{"formula": "Hg3CdO4", "sg": "I-42m, No. 121", "xc": "HSE06 with spin-orbit coupling", "HSE06+SOC band gap [eV]": 0.10, "E_inv (HSE06, negative for inverted bands) [eV]": -0.61, "topological bandgap Eg,topo (HSE06) [eV]": 0.10}